Simulation summary

With r²SCAN+rVV10, we obtain for Rh2S3 (space group Pbcn) a cell volume V of 312.2 Å³, a number of atoms in the cell of 20 and a volume per atom of 15.61 Å³. Calculations on Ba3HfO5 (space group P4/nmm) with DFT-r2SCAN yield a cell volume of 341.3 Å³ and a number of formula units Z of 2. With DFT-PBEsol, we obtain for Zn2Cu3S5 (space group I4/mmm) a unit cell volume of 292.3 Å³ and a number of formula units Z of 2. With PET-MAD-S 1.6 (machine-learned potential), we obtain for Ga4PtPd3La3 (space group Imm2) a conventional cell volume of 475.2 Å³, a number of formula units Z of 2 and a volume per atom of 21.60 Å³. Calculations on Cd3PtBa (space group I4mm) with TM yield a volume of the unit cell (10 atoms) of 252.0 Å³. Calculations on H2As2ZrO6 (space group P-3) with HSE06+D3 yield a conventional cell volume (11 atoms) of 147.7 Å³ and a volume per atom of 13.42 Å³. With r²SCAN+U, we obtain for FeMnBaF7 (space group P21/c) a volume of the unit cell of 553.2 Å³ and a number of atoms in the cell of 40. Calculations on CsAgF4 (space group P4/mmm) with SevenNet-0 (machine-learned potential) yield a unit-cell volume (6 atoms) of 118.9 Å³. With revTPSS, we obtain for VTiZrN3 (space group P3m1) a unit cell volume of 60.35 Å³ and a number of formula units Z of 1. With PET-OMAD-S (machine-learned potential), we obtain for PdHfBa2O6 (space group Fm-3m) a unit cell volume of 535.8 Å³ and a number of atoms in the cell of 40. With PET-OMat-S (machine-learned potential), we obtain for Ta3Ge2Sn (space group P3m1) a unit cell volume (Z = 2) of 258.1 Å³. Calculations on Zn3SnSb4 (space group I-42m) with DFT-r2SCAN yield a conventional cell volume of 470.9 Å³, a number of formula units Z of 2 and a volume per atom of 29.43 Å³.